- trigonal BaGe4O9 (space group #150): r²SCAN specific heat at 300 K 0.441 J/(g K)
- CoNiAs (space group P4/nmm): LDA (remark: doubtful: it includes the strain energy of another functional's geometry) formation energy -0.3 eV/atom
- monoclinic La2Ru2Al3 (space group #12): r²SCAN shear modulus 34.3 GPa, Young's modulus 91.8 GPa, Poisson ratio 0.34, density 6.40 g/cm³, hydrostatic bulk modulus 92.5 GPa, universal anisotropy index 2.4
- orthorhombic CoNi4 (space group #71): r²SCAN (remark: without LO-TO splitting) highest zone-center phonon 276 cm-1
- La4Mg3Ga (space group P4/mmm): r²SCAN unscreened plasma energy of free electrons 2.48 eV, least unscreened plasma energy over polarisations 1.85 eV, lowest plasmon 10.59 eV, plasmonic quality −ε1/ε2 at 633 nm 0.35, sunlight absorbed by an opaque piece 39 %, daylight through a 10 nm film 25 %
- SrSbAs (space group Cmcm): HSE06 (remark: doubtful) density of states within about 0.2 eV of the Fermi level 0.317 states/eV per atom
- monoclinic Rb2CaV2O7 (space group #14): r2SCAN shifted to the HSE06 gap refractive index at 589 nm (nearly perpendicular to the ab plane) 1.79, refractive index at 589 nm (at 7° from a) 1.86, refractive index at 589 nm (along b) 1.87
- monoclinic Ca3Zn7Ga4 (space group #12): r²SCAN states at the Fermi level 0.31 per eV per atom
- tetragonal YbCo2Ge2 (space group #139): r²SCAN nearest neighbours (Co–Ge) 2.31 Å, nearest neighbours (Yb–Ge) 3.06 Å
- tetragonal ordered Rb0.5Na0.5F (space group #129): r²SCAN nearest neighbours (Na–F) 2.18 Å, nearest neighbours (Rb–F) 2.71 Å
- Cd2GeAs4 (space group Pnma), electrons: r2SCAN + spin-orbit coupling (remark: The undoped crystal's own electrons and holes change the coefficient by 10 μV/K or more up to 10¹⁸ per cm³ at 600 K and up to 10¹⁹ at 900 K, and the second set's often at heavier doping and lower temperature too. Those values hang on the gap, and on giving electrons and holes the same relaxation time. r2SCAN usually makes a gap too narrow. HSE06 gives these bands a gap of 0.66 eV) Seebeck coefficient at 600 K (doping 1e+18 per cm³) -386 μV/K, Seebeck coefficient at 600 K (doping 1e+19 per cm³) -282 μV/K, Seebeck coefficient at 600 K (doping 1e+20 per cm³) -152 μV/K, Seebeck coefficient at 600 K (doping 1e+21 per cm³) -37 μV/K
- tetragonal BaGa2Si4Te12 (space group #97): GGA-PBEsol shear modulus 10 GPa, Young's modulus 24 GPa
- Sc2CoCuSn2 (space group P3m1): LDA bulk modulus 112 GPa
- triclinic CsCrSe3 (space group #2): r2SCAN+rVV10 mean Bader basin volume (Cs) 37.5 Å³, mean Bader basin volume (Cr) 11.1 Å³, mean Bader basin volume (Se) 34.0 Å³
- orthorhombic Cd2ClF3 (space group #63): r²SCAN energy above hull 56 meV/atom, cohesive energy 3.17 eV/atom, density 5.09 g/cm³
- fcc Cu(111)/fluorite CaF2(111): r2SCAN+rVV10 shortest distance across 2.47 Å, interface dipole 0.899 eV
- monoclinic Sb2AsSe2 (space group #12): r2SCAN+rVV10 energy above hull 0.0 meV/atom, cohesive energy 3.01 eV/atom, density 5.95 g/cm³, formation energy with spin-orbit coupling -0.194 eV/atom
- crystalline Ir3Ru electrode on amorphous Al2O3, with 7 interfacial O atoms per nm²: r2SCAN with HSE06 band edges (remark: a learned potential made the glass; doubtful) hole barrier 2.073 eV
- monoclinic Ca3Mg2Sn4 (space group #12): r²SCAN (remark: metallic, and in good metals electrons carry most of the heat) bulk over shear modulus 1.60, longitudinal sound speed 4.26 km/s, transverse sound speed 2.49 km/s, mean sound speed 2.76 km/s, Debye temperature 270 K, minimum lattice thermal conductivity 0.55 W/(m K)
- Rb3H2I3 (space group P-1): r2SCAN+rVV10 volume 36 Å³/atom
- tetragonal Mg4CuGa (space group #97): mBEEF density of states within about 0.2 eV of the Fermi level 0.352 states/eV per atom
- monoclinic MnNi5 (space group #8): r²SCAN mean Bader charge (Mn) 0.61 e, mean Bader charge (Ni) -0.12 e
- tetragonal RbK2PdF5 (100) surface (space group #127), K termination above 2 F: r²SCAN outer atoms move out from slab middle (K) -0.15 Å
- triclinic Pt9AuAs2Se6 (space group #1): GGA-PBEsol formation energy -0.3 eV/atom
- orthorhombic CsNaSe3 (space group #36): r2SCAN+rVV10 energy above hull 25 meV/atom, cohesive energy 2.89 eV/atom, density 4.20 g/cm³
- GeSi2Se6 (space group C2/c): a fit to the RPA's screening (on r2SCAN's bands) inverse range of the screening 1.19 Å⁻¹
- monoclinic V2OF5 (space group #5): r2SCAN+U effective density of valence states at 300 K 8.7e+20 per cm³, distance to the next valence band of its spin 0.00 eV, distance to the valence top of the other spin 2.79 eV
- C54 TiGe2 (space group Fddd): r²SCAN mean linear thermal expansion at 300 K 12.4 ppm/K, mean linear thermal expansion from 300 to 1000 K 13.2 ppm/K, fully quasi harmonic thermal expansion at 300 K 13.3 ppm/K, electrons part of thermal expansion 0.1 ppm/K, mean Gruneisen parameter at 300 K 1.77, thermal pressure at 300 K 4.3 MPa/K
- Ag(100)–1L-WSe2 interface: r2SCAN+rVV10 unrelaxed work of separation 0.707 J/m², spacing 2.767 Å, work function of the contact 4.354 eV
- monoclinic Cu2HgGeSSe3 (space group #8), at 2 GPa: GGA-PBEsol volume 21 Å³/atom
- tetragonal Zn2GaSn (space group #122), 119Sn Mössbauer spectroscopy: r²SCAN isomer shift against CaSnO3 or SnO2 (Sn) 2.17 mm/s, quadrupole splitting (Sn) 1.57 mm/s, field gradient Vzz (Sn) -18.9 ×10²¹ V/m², field gradient's asymmetry (Sn) 0.00
- monoclinic C14H20Br2O2 (space group #14): r2SCAN+rVV10 energy above hull 157 meV/atom, cohesive energy 4.48 eV/atom, density 1.77 g/cm³